Computed values

Ba vacancy in hexagonal antiperovskite Ba3SbN (space group P63/mmc) (in the growth that favours it most) was studied in r2SCAN+rVV10 with HSE06 band edges, where its formation energy with the Fermi level at midgap equals 1.28 eV. N_S in ordered Al2CSe0.5S0.5 (space group I-4, tetragonal) (growth conditions most conducive to defect formation) was studied in r2SCAN with HSE06 band edges (remark: further charges may be stable), where its formation energy with the Fermi level at midgap equals 2.69 eV. F_O in ordered Mg0.5Zn0.5O (space group P3m1, trigonal) (1a site (0, 0, 0.61), most favorable growth conditions for the defect) was studied in r2SCAN with HSE06 band edges, where its formation energy with the Fermi level at midgap equals -0.17 eV. Sm_Sr in TaSr2N3 (space group C2/c, monoclinic) (8f site at (0.23, 0.12, 0.42), most favorable growth conditions for the defect) was studied in r2SCAN with HSE06 band edges, where its formation energy with the Fermi level at midgap equals -0.33 eV. Within r2SCAN with HSE06 band edges, Cr_Be in BeSiAsP (space group I2_12_12_1, orthorhombic) (growth conditions most conducive to defect formation) is found to have a formation energy with the Fermi level at midgap of 1.48 eV. O_i in Bi2TeO6 (space group P2_1/c, monoclinic) (μi fixed by the host's decomposition phases) was studied in r2SCAN with HSE06 band edges, where its formation energy with the Fermi level at midgap equals 1.42 eV. Within r2SCAN with HSE06 band edges, interstitial F in Rb2PdF6 (space group Fm-3m) (in the growth that favours it most) is found to have a formation energy with the Fermi level at midgap of 1.89 eV. Within r2SCAN with HSE06 band edges, V_S in Pt2RbS3 (space group R-3m, rhombohedral) (growth conditions most conducive to defect formation) is found to have a formation energy with the Fermi level at midgap of 1.71 eV.